Calculations on Pd15 Pt1 (space group P-6m2, No. 187) (same cell size and shape as PtAu15) with HSE yield an electronic density of states near the Fermi level (within about 0.4 eV) of 1.549 states/eV per atom. With mBEEF, we obtain for Co1 Ga2 Ni1 (space group P4/mmm, No. 123) (2/2 superlattice) an electronic density of states near the Fermi level (within about 0.4 eV) of 0.486 states/eV per atom.